Calculated properties

DFT-PBEsol run on triclinic CuNbO₆V [P1, No. 1] (remark: doubtful: the cell and its end members may not have kept one structure) finished: formation energy referenced to the P-1 phases of CuV₂O₆ and CuNb₂O₆ = 33.18 meV/atom